aluminum niobium bromide AlNbBr$_{8}$ (Cmcm, #63)
functional: r²SCAN+rVV10
formation energy relative to the convex hull: 2 meV per atom
atomization energy per atom: 3.34 eV per atom
density ρ: 3.99 g/cc

C4H6AgN3O3S (P-1)
functional: r²SCAN+rVV10
formation energy relative to the convex hull: 458 meV per atom
atomization energy per atom: 4.24 eV per atom
density ρ: 2.51 g/cc

K$_{6}$Br$_{5}$Cl (C2/m, #12)
functional: r²SCAN+rVV10
formation energy relative to the convex hull: 2 meV per atom
atomization energy per atom: 3.22 eV per atom
density ρ: 2.71 g/cc

BaCu(SO$_{4}$)$_{2}$ (P$\bar{1}$, #2)
functional: r2SCAN
formation energy relative to the convex hull: 28 meV per atom
atomization energy per atom: 4.69 eV per atom
density ρ: 4.26 g/cc

C$_{6}$H$_{5}$IO (P2$_{1}$2$_{1}$2$_{1}$, #19)
functional: r²SCAN+rVV10
formation energy relative to the convex hull: 210 meV per atom
atomization energy per atom: 4.90 eV per atom
density ρ: 2.34 g/cc
formation energy E$_{f}$ calculated with spin–orbit coupling (SOC): -0.114 eV per atom

zinc manganese tin oxide ZnMnSnO$_{4}$ (P4$_{1}$22, #91)
functional: r²SCAN+U
formation energy relative to the convex hull: 98 meV per atom
density ρ: 6.00 g/cc
formation energy E$_{f}$ calculated with spin–orbit coupling (SOC): -1.805 eV per atom

Sr$_{5}$SiO$_{4}$Br$_{6}$ (C2/c, #15)
functional: r2SCAN
formation energy relative to the convex hull: 0.0 meV per atom
atomization energy per atom: 4.87 eV per atom
density ρ: 4.36 g/cc

C$_{2}$H$_{8}$Br$_{2}$Si$_{2}$ (Pbca, #61)
functional: r²SCAN+rVV10
formation energy relative to the convex hull: 80 meV per atom
atomization energy per atom: 3.60 eV per atom
density ρ: 2.15 g/cc

C2H8B2F6LiNO (Cmcm)
functional: r²SCAN+rVV10
formation energy relative to the convex hull: 86 meV per atom
atomization energy per atom: 4.52 eV per atom
density ρ: 1.80 g/cc

C6H6NO8PrS (P-1)
functional: r²SCAN+rVV10
remark: 4f levels left out
formation energy relative to the convex hull: 206 meV per atom
density ρ: 2.74 g/cc

lithium thallium manganese chloride LiTlMnCl$_{6}$ (P312, #149)
functional: r²SCAN+U+rVV10
formation energy relative to the convex hull: 25 meV per atom
density ρ: 3.97 g/cc
formation energy E$_{f}$ calculated with spin–orbit coupling (SOC): -1.348 eV per atom

Cu$_{2}$GaBSe$_{4}$ (I$\bar{4}$, #82)
functional: r2SCAN
formation energy relative to the convex hull: 36 meV per atom
atomization energy per atom: 3.74 eV per atom
density ρ: 5.63 g/cc

barium copper bromide Ba$_{2}$CuBr$_{6}$ (P2$_{1}$/c, #14)
functional: r²SCAN+rVV10
formation energy relative to the convex hull: 16 meV per atom
atomization energy per atom: 3.77 eV per atom
density ρ: 4.80 g/cc

C$_{26}$H$_{36}$B$_{10}$O$_{8}$ (P$\bar{1}$, #2)
functional: r²SCAN+rVV10
formation energy relative to the convex hull: 311 meV per atom
atomization energy per atom: 4.90 eV per atom
density ρ: 1.41 g/cc

rubidium iron hydride Rb$_{3}$Fe$_{2}$H$_{9}$ (P6$_{3}$/mmc, #194)
functional: r2SCAN
formation energy relative to the convex hull: 0.0 meV per atom
atomization energy per atom: 2.46 eV per atom
density ρ: 2.93 g/cc

rubidium zirconium chloride Rb$_{2}$ZrCl$_{8}$ (C2/m, #12)
functional: r²SCAN+rVV10
formation energy relative to the convex hull: 70 meV per atom
atomization energy per atom: 3.54 eV per atom
density ρ: 2.61 g/cc

Cs$_{2}$TcBr$_{2}$Cl$_{4}$ (C2/m, #12)
functional: r²SCAN+rVV10
formation energy relative to the convex hull: 30 meV per atom
atomization energy per atom: 3.45 eV per atom
density ρ: 4.06 g/cc

Rb3Pr2SmSe6 (C2/m)
functional: r²SCAN+rVV10
remark: 4f levels left out
formation energy relative to the convex hull: 1 meV per atom
density ρ: 4.99 g/cc

sodium strontium ruthenium oxide NaSrRuO$_{4}$ (I4mm, #107)
functional: r2SCAN
formation energy relative to the convex hull: 47 meV per atom
atomization energy per atom: 4.84 eV per atom
density ρ: 5.00 g/cc

CaSi$_{2}$O$_{5}$ (P$\bar{1}$, #2)
functional: r2SCAN
formation energy relative to the convex hull: 62 meV per atom
atomization energy per atom: 6.32 eV per atom
density ρ: 3.55 g/cc

Ba-Sr-Ca compound Ba$_{6}$Sr$_{10}$Ca (P$\bar{3}$1m, #162)
functional: r2SCAN
formation energy relative to the convex hull: 75 meV per atom
atomization energy per atom: 1.84 eV per atom
density ρ: 2.85 g/cc

silver chromium tin chloride AgCrSnCl$_{6}$ (P312, #149)
functional: r²SCAN+U+rVV10
formation energy relative to the convex hull: 65 meV per atom
density ρ: 3.69 g/cc
formation energy E$_{f}$ calculated with spin–orbit coupling (SOC): -1.083 eV per atom

(NH$_{4}$)$_{4}$(HTeOF$_{3}$)(HTeSO$_{5}$F$_{3}$)(SO$_{4}$) (P1, #1)
functional: r²SCAN+rVV10
formation energy relative to the convex hull: 0.0 meV per atom
atomization energy per atom: 3.72 eV per atom
density ρ: 2.72 g/cc
formation energy E$_{f}$ calculated with spin–orbit coupling (SOC): -1.186 eV per atom

Sr2Ca2Bi2S (I4/mmm)
functional: r²SCAN+rVV10
formation energy relative to the convex hull: 0.0 meV per atom
atomization energy per atom: 3.86 eV per atom
density ρ: 4.99 g/cc
formation energy E$_{f}$ calculated with spin–orbit coupling (SOC): -1.479 eV per atom